First-principles data

crystal	symmetry	theory	remark	net magnetisation [μB per formula unit]
Sc$_5$Ni$_2$	C2/c	r2SCAN	-	0.00
tau-boride Co$_{20}$Al$_3$B$_6$	-	r2SCAN	-	23.08
Sc5Zr4	I4/mmm	r2SCAN	-	0.00
OsGaAl	Fdd2	r2SCAN	-	0.00
CaSnSiS4	Pnma	r2SCAN	-	0.00
Ba3VO5	I4/mcm	r2SCAN+U	-	0.00
Li2EuSiO4	P3121	PBE+U	-	7.00
lead nickel tungstate	Fm$\bar{3}$m	PBEsol	other calculations of this phase find no net moment	2.0